DFT results

Q: What does DFT-r2SCAN give for Y₂AgCuO₄ [P4̄m2]?
A: The unit cell volume (Z = 10) is 1058 Å³ and the volume per atom is 13.23 Å³.

Q: What does PET-OMat-S (machine-learned potential) give for PtNiCo₂ [C2/m]?
A: The unit cell volume (Z = 2) is 97.82 Å³.

Q: What does r2SCAN+U give for Ni₂W₂SiO₁₀ [Cc]?
A: The unit cell volume is 652.2 Å³ and the number of formula units Z is 4.

Q: What does r2SCAN+rVV10 give for RbAg2VO4 [I-42m]?
A: The unit cell volume is 248.0 Å³, the number of atoms in the cell is 16 and the volume per atom is 15.50 Å³.